Calculated properties

Ce2PbAt2 [P-3m1] / HSE06 hybrid DFT / computed electronic band gap of a single layer 0.61 eV
NbTe2 [Fmm2] / HSE06 hybrid DFT / computed electronic band gap of a single layer 0.42 eV
TaSeS [P-3m1] / r2SCAN+rVV10 / computed electronic band gap of a single layer 0.00 eV
Th(SO4)(TeO3) [P21/c] / r2SCAN+rVV10 / computed electronic band gap of a single layer 4.40 eV / computed minimum direct band gap of the monolayer 4.49 eV / computed single-layer band gap including spin-orbit interaction 4.35 eV
NdSmGeI2 [P3m1] / HSE06 hybrid DFT (remark: 4f levels left out) / computed electronic band gap of a single layer 0.50 eV
Mn3PtO8 [R-3m] / HSE06 hybrid DFT / computed electronic band gap of a single layer 3.04 eV
NaBNH5 [Pbca] / r2SCAN+rVV10 / computed electronic band gap of a single layer 4.49 eV / computed minimum direct band gap of the monolayer 4.74 eV
CdMn2Br6 [P-31m] / HSE06 hybrid DFT / computed electronic band gap of a single layer 4.26 eV
UO2(SeO3) [P21/m] / HSE06 hybrid DFT / computed electronic band gap of a single layer 4.38 eV
VTcSe4 [Cm] / r2SCAN+rVV10 / computed electronic band gap of a single layer 0.00 eV
Bi2TeS2 [R-3m] / HSE06 hybrid DFT / computed electronic band gap of a single layer 1.89 eV
Sb2Se3 [R-3m] / HSE06 hybrid DFT / computed electronic band gap of a single layer 1.00 eV
BiSbO3 [Pnnm] / HSE06 hybrid DFT / computed electronic band gap of a single layer 4.39 eV
AmBr2F [Cm] / HSE06 hybrid DFT / computed electronic band gap of a single layer 2.86 eV
Tl2PbBe2F8 [R-3m] / HSE06 hybrid DFT / computed electronic band gap of a single layer 6.36 eV